First-principles data

We ran r2SCAN+rVV10 on C14H14N2O4 (P-1) and found that its splitting of the top two valence bands is 0.10 eV.

We ran r2SCAN+rVV10 on UCsO3Br (P21/m) and found that its n(Cs 5p) per atom summed over filled states is 6.0, its centroid of the occupied Cs 5p PDOS (E_VBM = 0) is -6.46 eV, its n(U 6d) per atom summed over filled states is 1.7, its centroid of the occupied U 6d PDOS (E_VBM = 0) is -3.32 eV, its n(U 5f) per atom summed over filled states is 2.6 and its centroid of the occupied U 5f PDOS (E_VBM = 0) is -1.94 eV.

We ran r2SCAN+rVV10 with HSE06 band edges on tetragonal Rb2HgO2(001)/cubic RuS2(100) and found that its hole barrier from Rb2HgO2 into RuS2 is 1.15 eV and its electron barrier from RuS2 into Rb2HgO2 is 2.80 eV.

We ran r2SCAN on AuZr2 (C2/m) and found that its modulus of rigidity is 38.7 GPa, its Young modulus is 105 GPa, its ν is 0.36, its mass per unit volume is 9.98 g/cc, its bulk modulus is 120 GPa and its A^U is 1.1.

When MnMgSi2O6 (C2/c) is calculated with r2SCAN+U, the ΔHf is -2.9 eV atom⁻¹.

We ran r2SCAN on Co6RhPt (P-6m2) and found that its interband contribution to ε2 at 3 eV is 14 and its interband contribution to ε2 at 5 eV is 6.2.

When Ca8P5Se (I-4) is calculated with r2SCAN, the interband contribution to ε2 at 3 eV is 9.1 and the interband contribution to ε2 at 5 eV is 8.2.

When ordered TlIn0.5Al0.5Te2 (P4/nbm) (temperature: 600, bands: hse06, carriers: electrons, doping: 19) is calculated with derived from AMSET without the carriers' screening of phonons (r2SCAN's bands fitted to HSE06's, with spin-orbit coupling), and from the phonons' Boltzmann equation (r2SCAN+rVV10), the ZT_max (n-type, T = 600 K, κph scaled from 300 K) is 1.33.

We ran PBEsol on W2GaC (P63/mmc) and found that its bulk modulus K is 223 GPa.

When KCmSe2 (R-3m) is calculated with r2SCAN+rVV10, the atomic volume is 30 Å³/atom.

When BaPb(SO4)2 (Pmc21) is calculated with r2SCAN shifted to the HSE06 gap + spin-orbit coupling, the refractive index na at 589 nm is 1.81, the n (E ∥ b, λ = 589 nm) is 1.82 and the refractive index at 589 nm for light polarized along c is 1.83.

We ran PBEsol+DMFT on neutral v_I (site 2 of 2) in NbCl2I2 (Immm) (supercell of 40 atoms) and found that its highest long-lived on-site d-electron moment in the paramagnetic (PM) phase is 0.293 μB and its max. d-shell μ_inst is 1.599 μB.

We ran r2SCAN+rVV10 on C14H18O3 (P1) and found that its bulk modulus K is 11 GPa.

When Ga3ZnSr4 (Imm2) is calculated with r2SCAN, the average Sr Bader charge is 1.28 e, the average Zn Bader charge is -1.11 e and the average Ga Bader charge is -1.33 e.

When Be2HgSSe2 (P3m1) is calculated with PET-MAD-S 1.6 (machine-learned potential), the ΔHf is -0.7 eV atom⁻¹.

We ran PBEsol on the (001) surface plane of monoclinic cobalt metagermanate (film 9.9 angstroms in thickness) and found that its surface formation energy is 1.1 J m⁻².